r2SCAN meta-GGA run on orthorhombic barium calcium oxide (Ba3CaO4) in Amm2, #38 (remark: signs depend on the cell's orientation) finished: second-harmonic generation coefficient d32 = -2.42 pm/V, second-harmonic generation coefficient d31 = 1.98 pm/V, second-harmonic generation coefficient d33 = 0.74 pm/V
r2SCAN meta-GGA run on orthorhombic calcium gallium oxide (CaGa4O7) in Pmn21, #31 (remark: signs depend on the cell's orientation) finished: second-harmonic generation coefficient d31 = -1.35 pm/V, second-harmonic generation coefficient d33 = 0.71 pm/V, second-harmonic generation coefficient d32 = 0.20 pm/V
r2SCAN meta-GGA run on hexagonal tungsten molybdenum selenide (WMoSe4) in P-6m2, #187 (remark: signs depend on the cell's orientation) finished: second-harmonic generation coefficient d22 = -11.9 pm/V
r2SCAN meta-GGA run on tetragonal Be2TeSe in P-4m2, #115 (remark: signs depend on the cell's orientation) finished: second-harmonic generation coefficient d31 = 4.78 pm/V
r2SCAN meta-GGA run on rhombohedral In4ZnP4S in R3m, #160 (remark: signs depend on the cell's orientation) finished: second-harmonic generation coefficient d33 = 72.1 pm/V, second-harmonic generation coefficient d22 = -44.3 pm/V, second-harmonic generation coefficient d31 = -25.4 pm/V
r2SCAN meta-GGA run on Be2(BO3)(OH)·H2O in P1 (remark: signs depend on the cell's orientation) finished: second-harmonic generation coefficient d23 = -0.06 pm/V, second-harmonic generation coefficient d33 = 0.05 pm/V, second-harmonic generation coefficient d13 = 0.01 pm/V, second-harmonic generation coefficient d14 = 0.01 pm/V
r2SCAN meta-GGA run on tetragonal Al2SiTe in I-42d, #122 (remark: signs depend on the cell's orientation) finished: second-harmonic generation coefficient d14 = -60.3 pm/V
r2SCAN meta-GGA run on triclinic hafnium zirconium oxide (Hf7ZrO16) in P1, #1 (remark: signs depend on the cell's orientation) finished: second-harmonic generation coefficient d16 = 3.51 pm/V, second-harmonic generation coefficient d12 = -3.42 pm/V, second-harmonic generation coefficient d13 = 3.19 pm/V, second-harmonic generation coefficient d23 = -3.13 pm/V, second-harmonic generation coefficient d11 = 0.33 pm/V, second-harmonic generation coefficient d22 = -0.21 pm/V
r2SCAN meta-GGA run on Mg2AlSbO6 in R3 (remark: signs depend on the cell's orientation) finished: second-harmonic generation coefficient d33 = -1.58 pm/V, second-harmonic generation coefficient d22 = 0.96 pm/V, second-harmonic generation coefficient d11 = 0.62 pm/V, second-harmonic generation coefficient d31 = 0.00 pm/V
r2SCAN meta-GGA run on 33R-carborundum (remark: signs depend on the cell's orientation) finished: second-harmonic generation coefficient d33 = 10.2 pm/V, second-harmonic generation coefficient d31 = -5.76 pm/V, second-harmonic generation coefficient d22 = 0.73 pm/V
r2SCAN meta-GGA run on monoclinic BiTeO4 in C2, #5 (remark: signs depend on the cell's orientation) finished: second-harmonic generation coefficient d16 = 2.06 pm/V, second-harmonic generation coefficient d22 = 1.40 pm/V, second-harmonic generation coefficient d14 = -0.98 pm/V, second-harmonic generation coefficient d23 = 0.92 pm/V
r2SCAN meta-GGA run on trigonal calcium magnesium tin fluoride (CaMgSnF6) in P312, #149 (remark: signs depend on the cell's orientation) finished: second-harmonic generation coefficient d22 = -0.56 pm/V
r2SCAN meta-GGA run on orthorhombic SnGeS2 in Pmn21, #31 (remark: signs depend on the cell's orientation) finished: second-harmonic generation coefficient d31 = 111 pm/V, second-harmonic generation coefficient d33 = 51.2 pm/V, second-harmonic generation coefficient d32 = 10.8 pm/V
r2SCAN meta-GGA run on monoclinic Ag2Y2Te3Se in Cm, #8 (remark: signs depend on the cell's orientation) finished: second-harmonic generation coefficient d11 = -40.6 pm/V, second-harmonic generation coefficient d33 = 35.5 pm/V, second-harmonic generation coefficient d12 = -14.0 pm/V, second-harmonic generation coefficient d13 = 12.0 pm/V, second-harmonic generation coefficient d31 = 9.02 pm/V, second-harmonic generation coefficient d32 = 6.70 pm/V